1. Sn2Ir2Ba [#14]: DFT (r2SCAN) volume of the unit cell (20 atoms) 511.8 Å³
2. MgZnCuInS4 [I-4]: DFT (PBEsol) volume of the conventional unit cell 332.8 Å³, number of formula units Z 2
3. Sn3Si5GeC3 [#8]: SevenNet-l3i5 (machine-learned potential) cell volume V (24 atoms) 432.9 Å³, volume per atom 18.04 Å³
4. Nb2FeMn [Fm-3m]: DFT-LDA unit cell volume (16 atoms) 216.4 Å³